Computed values

Formula; Space group; Method; Unit cell volume [Å³]; Number of formula units Z
PdSnS₄; P2/m, #10; rev-vdW-DF2; 121.0; 1